[r2SCAN meta-GGA] MnAu6Li (C2/m, #12) (remark: another spin order may be lower): magnetic moment = 4.57 μB/formula unit
[r2SCAN meta-GGA] LiBaP (P-6m2, #187): magnetic moment = 0.00 μB/formula unit
[r2SCAN meta-GGA] LaPt (Cmcm, #63): magnetic moment = 0.00 μB/formula unit
[r2SCAN meta-GGA] neodymium hexaboride (NdB6) (Pm-3m, #221) (remark: other calculations of this phase find no net moment): magnetic moment = 3.36 μB/formula unit
[r2SCAN meta-GGA] TlCaSiF7 (Cmcm, #63): magnetic moment = 0.00 μB/formula unit
[r2SCAN meta-GGA] WCuSi2 (P4/mmm, #123): magnetic moment = 0.00 μB/formula unit
[r2SCAN meta-GGA] LaCu2InO5 (P1, #1): magnetic moment = 0.00 μB/formula unit
[r2SCAN meta-GGA] MnRuPt3Ni3 (P4mm) (remark: another spin order may be lower): magnetic moment = 9.61 μB/formula unit
[r2SCAN+rVV10] Cd3BeTe4 (Pmn21, #31): magnetic moment = 0.00 μB/formula unit
[vdW-DF-cx] TlAgSe2 (P-31m): magnetic moment = 0.00 μB/formula unit
[HSE06 hybrid DFT] ilmenite-type ZnSnO3 (R-3): magnetic moment = 0.00 μB/formula unit
[DFT (PBEsol)] NiCo2CuAl2 (P-4m2, #115) (remark: another spin order may be lower): magnetic moment = 2.99 μB/formula unit